Calculated properties

Calculations on Zn2Al (space group P4/nmm) with r²SCAN yield a unit-cell volume of 89.40 Å³ and a number of formula units Z of 2.

Calculations on Zr2AlC (space group C2/m) with PET-OMAD-S (machine-learned potential) yield a cell volume (8 atoms) of 135.0 Å³.

Calculations on NbNO (space group I41md) with GGA-PBE yield a unit-cell volume (Z = 4) of 161.4 Å³.

With GGA-PBEsol, we obtain for YAuTe2 (space group R-3m) a unit cell volume (hexagonal axes, 12 atoms) of 433.5 Å³ and a volume per atom of 36.12 Å³.

With OFR2, we obtain for Cd3Al2GaAs3Se3 (space group Cm) a unit-cell volume (24 atoms) of 601.1 Å³ and a volume per atom of 25.05 Å³.

Calculations on Lu2BeSiO6 (space group P21/c) with r²SCAN yield a unit cell volume of 184.0 Å³ and a number of formula units Z of 2.

With r2SCAN+rVV10, we obtain for CaOs3P3 (space group Fmmm) a unit cell volume (56 atoms) of 931.8 Å³.

With LDA, we obtain for HgSiSe (space group Pmn21) a conventional cell volume of 127.6 Å³ and a number of formula units Z of 2.

Calculations on ErMo2Al4 (space group I4/mmm) with r²SCAN yield a unit cell volume (Z = 2) of 238.3 Å³.

With GGA-PBEsol, we obtain for Rb3AlGa2Bi3H3 (space group R3) a volume of the conventional unit cell (hexagonal axes, Z = 3) of 979.2 Å³.

With PBEsol+SOC, we obtain for KHO (space group Cmc21) a unit cell volume of 158.1 Å³ and a number of atoms in the cell of 12.

With SevenNet-l3i5 (machine-learned potential), we obtain for Cu3Ti4O12 (space group Im-3) a unit cell volume of 403.4 Å³ and a number of formula units Z of 2.

Calculations on La2Lu2Co2Sn5 (space group Cm) with HSEsol yield a unit cell volume of 514.4 Å³, a number of atoms in the cell of 22 and a volume per atom of 23.38 Å³.

Calculations on In2CO (space group I-42d) with GGA-PBEsol yield a volume of the unit cell (16 atoms) of 260.0 Å³.

Calculations on Ti6VMoC4 (space group R3m) with SOGGA yield a volume of the unit cell (hexagonal axes, 36 atoms) of 445.4 Å³.

With r2SCAN+U, we obtain for Li6Cu9(PO4)8 (space group P-1) a volume of the unit cell (55 atoms) of 582.5 Å³ and a volume per atom of 10.59 Å³.

With PET-MAD-S 1.6 (machine-learned potential), we obtain for Ag2BiSbSe4 (space group Imma) a unit cell volume of 782.2 Å³, a number of formula units Z of 4 and a volume per atom of 24.45 Å³.

Calculations on LuFeNO (space group P4/mmm) with GGA-PBEsol yield a unit cell volume (Z = 1) of 45.58 Å³.

With SG4, we obtain for MgTaPd6 (space group P4/mmm) a unit cell volume of 119.2 Å³ and a number of atoms in the cell of 8.

With MACE-MPA-0 (machine-learned potential), we obtain for InGaZnO4 (space group R3m) a volume of the conventional unit cell (hexagonal axes) of 256.4 Å³ and a number of atoms in the cell of 21.

Calculations on Be2NbN3 (space group Pbcn) with r²SCAN yield a conventional cell volume of 229.9 Å³ and a number of formula units Z of 4.

Calculations on La2Cu4AgGe3 (space group P-4m2) with r²SCAN yield a unit cell volume of 183.9 Å³ and a number of atoms in the cell of 10.

With r2SCAN+U, we obtain for CrBrF2 (space group I41/amd) a volume of the unit cell of 624.6 Å³ and a number of formula units Z of 8.

Calculations on MgHfRh4Zn2 (space group P4/mmm) with GAM yield a unit-cell volume of 121.4 Å³, a number of formula units Z of 1 and a volume per atom of 15.18 Å³.